Computed values

According to r²SCAN, N6Nb5 in P63/mcm, hexagonal has an energy above hull (E_hull) of 0.0 meV per atom, an E_coh per atom of 6.82 eV/atom, a total DOS at the Fermi energy of 0.41 per eV per atom, a bare electronic specific heat coefficient γ of 10.6 mJ/(mol K²) and a calculated density of 7.45 g/cm^3.
At the r²SCAN level, AgAuY in P4/mmm, tetragonal shows an energy above hull (E_hull) of 17 meV per atom, an E_coh per atom of 4.10 eV/atom, a total DOS at the Fermi energy of 0.37 per eV per atom, a bare electronic specific heat coefficient γ of 2.64 mJ/(mol K²), a calculated density of 10.37 g/cm^3 and a ΔH_f (incl. SOC) of -0.642 eV/atom.
At the r²SCAN level, Te2Y7Zn2 in Imm2, orthorhombic shows an energy above hull (E_hull) of 0.0 meV per atom, an E_coh per atom of 4.03 eV/atom, a total DOS at the Fermi energy of 0.68 per eV per atom, a bare electronic specific heat coefficient γ of 17.7 mJ/(mol K²), a calculated density of 5.43 g/cm^3 and a ΔH_f (incl. SOC) of -0.727 eV/atom.
According to r²SCAN, Cu3PtZn6 in P21/m, monoclinic has an energy above hull (E_hull) of 56 meV per atom, an E_coh per atom of 2.81 eV/atom, a total DOS at the Fermi energy of 0.25 per eV per atom, a bare electronic specific heat coefficient γ of 6.0 mJ/(mol K²), a calculated density of 9.82 g/cm^3 and a ΔH_f (incl. SOC) of -0.180 eV/atom.
At the r2SCAN+rVV10 level, BaMnSb2 in I4/mmm shows an energy above hull (E_hull) of 10 meV per atom, an E_coh per atom of 3.63 eV/atom, a total DOS at the Fermi energy of 0.13 per eV per atom, a bare electronic specific heat coefficient γ of 1.16 mJ/(mol K²), a calculated density of 5.96 g/cm^3 and a ΔH_f (incl. SOC) of -0.815 eV/atom.
According to r²SCAN, Pt2RhSb in P4/mmm has an energy above hull (E_hull) of 63 meV per atom, an E_coh per atom of 5.05 eV/atom, a total DOS at the Fermi energy of 0.49 per eV per atom, a bare electronic specific heat coefficient γ of 4.64 mJ/(mol K²), a calculated density of 15.9 g/cm^3 and a ΔH_f (incl. SOC) of -0.190 eV/atom.
According to r²SCAN, Fe2ScTa in P4/mmm, tetragonal has an energy above hull (E_hull) of 140 meV per atom, an E_coh per atom of 5.31 eV/atom, a total DOS at the Fermi energy of 0.31 per eV per atom, a bare electronic specific heat coefficient γ of 2.92 mJ/(mol K²), a calculated density of 9.78 g/cm^3 and a ΔH_f (incl. SOC) of 0.008 eV/atom.
According to r²SCAN, MgAg14Au in Amm2 has an energy above hull (E_hull) of 26 meV per atom, an E_coh per atom of 2.88 eV/atom, a total DOS at the Fermi energy of 0.26 per eV per atom, a bare electronic specific heat coefficient γ of 9.8 mJ/(mol K²), a calculated density of 10.37 g/cm^3 and a ΔH_f (incl. SOC) of -0.051 eV/atom.
At the r2SCAN+rVV10 level, K2PuSe4Th in P2/m, monoclinic shows an energy above hull (E_hull) of 30 meV per atom, an E_coh per atom of 4.68 eV/atom, a total DOS at the Fermi energy of 0.31 per eV per atom, a bare electronic specific heat coefficient γ of 5.84 mJ/(mol K²), a calculated density of 5.97 g/cm^3 and a ΔH_f (incl. SOC) of -1.814 eV/atom.
At the r²SCAN level, CaHfMg14 in P4/mmm, tetragonal shows an energy above hull (E_hull) of 72 meV per atom, an E_coh per atom of 1.98 eV/atom, a total DOS at the Fermi energy of 0.48 per eV per atom, a bare electronic specific heat coefficient γ of 18.1 mJ/(mol K²), a calculated density of 2.50 g/cm^3 and a ΔH_f (incl. SOC) of 0.046 eV/atom.
At the r²SCAN level, AlBaGaZn2 in I-4m2, tetragonal shows an energy above hull (E_hull) of 51 meV per atom, an E_coh per atom of 2.60 eV/atom, a total DOS at the Fermi energy of 0.40 per eV per atom, a bare electronic specific heat coefficient γ of 4.75 mJ/(mol K²) and a calculated density of 5.49 g/cm^3.
At the r²SCAN level, Ge3NiPd4Sr2 in P-4m2, tetragonal shows an energy above hull (E_hull) of 77 meV per atom, an E_coh per atom of 4.22 eV/atom, a total DOS at the Fermi energy of 0.54 per eV per atom, a bare electronic specific heat coefficient γ of 12.7 mJ/(mol K²) and a calculated density of 7.57 g/cm^3.
According to r²SCAN, Al2CoGa in Cmcm, orthorhombic has an energy above hull (E_hull) of 98 meV per atom, an E_coh per atom of 3.92 eV/atom, a total DOS at the Fermi energy of 0.19 per eV per atom, a bare electronic specific heat coefficient γ of 1.76 mJ/(mol K²) and a calculated density of 5.48 g/cm^3.
At the r²SCAN level, Co6GeY12 in Im-3, cubic shows an energy above hull (E_hull) of 42 meV per atom, an E_coh per atom of 4.46 eV/atom, a total DOS at the Fermi energy of 0.50 per eV per atom, a bare electronic specific heat coefficient γ of 22.6 mJ/(mol K²) and a calculated density of 5.50 g/cm^3.
According to r²SCAN, AgCa2In in P4/mmm, tetragonal has an energy above hull (E_hull) of 33 meV per atom, an E_coh per atom of 2.77 eV/atom, a total DOS at the Fermi energy of 0.60 per eV per atom, a bare electronic specific heat coefficient γ of 5.68 mJ/(mol K²) and a calculated density of 4.70 g/cm^3.
At the r²SCAN level, NdRuSi2 in P21/m, monoclinic shows an energy above hull (E_hull) of 0.0 meV per atom, a total DOS at the Fermi energy of 0.39 per eV per atom, a bare electronic specific heat coefficient γ of 3.64 mJ/(mol K²) and a calculated density of 6.77 g/cm^3.
At the r²SCAN level, AgCu2F6 in C2/m shows an energy above hull (E_hull) of 15 meV per atom, an E_coh per atom of 3.43 eV/atom, a total DOS at the Fermi energy of 0.31 per eV per atom, a bare electronic specific heat coefficient γ of 6.66 mJ/(mol K²) and a calculated density of 5.05 g/cm^3.
According to r2SCAN+rVV10, Nb3Te5 in P1, triclinic has an energy above hull (E_hull) of 46 meV per atom, an E_coh per atom of 4.61 eV/atom, a total DOS at the Fermi energy of 0.21 per eV per atom, a bare electronic specific heat coefficient γ of 3.92 mJ/(mol K²), a calculated density of 7.46 g/cm^3 and a ΔH_f (incl. SOC) of -0.500 eV/atom.
At the r²SCAN level, ordered Zr0.5Ti0.5Rh in P4/mmm, tetragonal shows an energy above hull (E_hull) of 55 meV per atom, an E_coh per atom of 6.13 eV/atom, a total DOS at the Fermi energy of 0.89 per eV per atom, a bare electronic specific heat coefficient γ of 4.20 mJ/(mol K²) and a calculated density of 8.90 g/cm^3.
At the r²SCAN level, ZrTiCo2 in Cmcm shows an energy above hull (E_hull) of 37 meV per atom, an E_coh per atom of 5.28 eV/atom, a total DOS at the Fermi energy of 0.54 per eV per atom, a bare electronic specific heat coefficient γ of 5.12 mJ/(mol K²) and a calculated density of 7.12 g/cm^3.
According to r²SCAN, LaMgNi2 in Pnma, orthorhombic has an energy above hull (E_hull) of 35 meV per atom, an E_coh per atom of 3.94 eV/atom, a total DOS at the Fermi energy of 0.65 per eV per atom, a bare electronic specific heat coefficient γ of 6.08 mJ/(mol K²) and a calculated density of 5.98 g/cm^3.
At the r2SCAN+rVV10 level, CrCsLiTe3 in P21/m, monoclinic shows an energy above hull (E_hull) of 70 meV per atom, an E_coh per atom of 3.07 eV/atom, a total DOS at the Fermi energy of 0.23 per eV per atom, a bare electronic specific heat coefficient γ of 3.30 mJ/(mol K²), a calculated density of 5.11 g/cm^3 and a ΔH_f (incl. SOC) of -0.799 eV/atom.
At the r2SCAN+rVV10 level, ordered Ba2.5Sr0.5As2 in Immm, orthorhombic shows an energy above hull (E_hull) of 106 meV per atom, an E_coh per atom of 3.78 eV/atom, a total DOS at the Fermi energy of 0.02 per eV per atom, a bare electronic specific heat coefficient γ of 0.25 mJ/(mol K²) and a calculated density of 4.36 g/cm^3.
According to r²SCAN, HfVSi in I4/mmm has an energy above hull (E_hull) of 18 meV per atom, an E_coh per atom of 6.00 eV/atom, a total DOS at the Fermi energy of 0.41 per eV per atom, a bare electronic specific heat coefficient γ of 2.91 mJ/(mol K²), a calculated density of 8.95 g/cm^3 and a ΔH_f (incl. SOC) of -0.767 eV/atom.
At the r²SCAN level, AgAu3Ba2Zn4 in P-4m2, tetragonal shows an energy above hull (E_hull) of 18 meV per atom, an E_coh per atom of 2.78 eV/atom, a total DOS at the Fermi energy of 0.43 per eV per atom, a bare electronic specific heat coefficient γ of 10.1 mJ/(mol K²), a calculated density of 9.03 g/cm^3 and a ΔH_f (incl. SOC) of -0.477 eV/atom.
At the r²SCAN level, AsPdZr in Pmmn, orthorhombic shows an energy above hull (E_hull) of 37 meV per atom, an E_coh per atom of 5.21 eV/atom, a total DOS at the Fermi energy of 0.37 per eV per atom, a bare electronic specific heat coefficient γ of 2.64 mJ/(mol K²) and a calculated density of 8.75 g/cm^3.
According to r²SCAN, GaMoZr in Imma, orthorhombic has an energy above hull (E_hull) of 89 meV per atom, an E_coh per atom of 5.11 eV/atom, a total DOS at the Fermi energy of 0.73 per eV per atom, a bare electronic specific heat coefficient γ of 5.16 mJ/(mol K²) and a calculated density of 8.09 g/cm^3.
According to r²SCAN, Nb5P4Pd4 in I4/m, tetragonal has an energy above hull (E_hull) of 18 meV per atom, an E_coh per atom of 5.60 eV/atom, a total DOS at the Fermi energy of 0.41 per eV per atom, a bare electronic specific heat coefficient γ of 12.6 mJ/(mol K²) and a calculated density of 8.62 g/cm^3.
At the r²SCAN level, Ga4Pd3RhSr2 in P-4m2, tetragonal shows an energy above hull (E_hull) of 17 meV per atom, an E_coh per atom of 4.02 eV/atom, a total DOS at the Fermi energy of 0.40 per eV per atom, a bare electronic specific heat coefficient γ of 9.5 mJ/(mol K²) and a calculated density of 7.43 g/cm^3.
At the r²SCAN level, CaPd3Al5 in Cmcm shows an energy above hull (E_hull) of 95 meV per atom, an E_coh per atom of 4.28 eV/atom, a total DOS at the Fermi energy of 0.33 per eV per atom, a bare electronic specific heat coefficient γ of 7.11 mJ/(mol K²) and a calculated density of 4.98 g/cm^3.
According to r²SCAN, Ca2TaNbN4 in P2/m has an energy above hull (E_hull) of 36 meV per atom, an E_coh per atom of 6.12 eV/atom, a total DOS at the Fermi energy of 0.35 per eV per atom, a bare electronic specific heat coefficient γ of 6.56 mJ/(mol K²), a calculated density of 7.06 g/cm^3 and a ΔH_f (incl. SOC) of -1.406 eV/atom.
According to r²SCAN, BaIn2Sn2 in I4/mmm, tetragonal has an energy above hull (E_hull) of 16 meV per atom, an E_coh per atom of 3.12 eV/atom, a total DOS at the Fermi energy of 0.31 per eV per atom, a bare electronic specific heat coefficient γ of 3.70 mJ/(mol K²), a calculated density of 6.38 g/cm^3 and a ΔH_f (incl. SOC) of -0.452 eV/atom.